Simulation summary

La2FeCo [R3m, no. 160] / r²SCAN+rVV10 / ⟨V_Bader⟩(La) 32.9 Å^3 / ⟨V_Bader⟩(Fe) 18.4 Å^3 / ⟨V_Bader⟩(Co) 19.5 Å^3
MgZn2-type YTc2 / DFT (r2SCAN) / C_abs/V of a small sphere in water (400–700 nm) 12 μm²/μm³ / C_abs/V of a small sphere in water (700–1350 nm) 3.1 μm²/μm³
Co2B [I4/mcm, no. 140], B-site Al, 1 out of 8 / DFT (r2SCAN) / mean density of states in a window of roughly ±0.4 eV centred on EF 0.682 states/eV per atom / spin polarisation of the electronic states near the Fermi level -63.05 % / total spin magnetic moment of the cell 21.55 μ_B / largest single-site spin moment (m_max) 1.514 μ_B
Cu2PdPt2O5 [Cccm, no. 66] / DFT (r2SCAN) / crystal density 9.81 g cm⁻³ / cohesive energy of the solid 4.38 eV per atom
La2Cu2In [Cmmm] / DFT (r2SCAN) / CIELAB lightness L* 79 / CIE 1976 a* coordinate -3 / CIE b* 3 / C*ab 5
gamma-Mg2SiO4 / DD-r²SCANH / calculated widest DOS gap near the Fermi level EF 9.204 eV / calculated gap between the highest occupied and lowest unoccupied levels 9.204 eV; vs experiment: Mg2SiO4 (forsterite, Pnma): band gap = 8.8 eV
monoclinic wolframite ScNbO4, Sc self-interstitial / r²SCAN with HSE06 band edges / zero-phonon line for hole capture in charge state +2 3.65 eV / ⟨ħω⟩ (h⁺ capture, initial q = +2) 76 meV
LaNi2As2 [I4/mmm, no. 139] / DFT (r2SCAN) / reflectance dip wavelength 550 nm / minimum reflectance of the dip 39 %